{"compound": "HgAg2GeTe2Se2", "space_group": "Fmm2, no. 42", "method": "r2SCAN+rVV10", "volume [Å³/atom]": 28.9}